Calculated properties

MgScGaO₄ (space group Imma, #74)
functional: HSE06
calculated band gap: 4.78 eV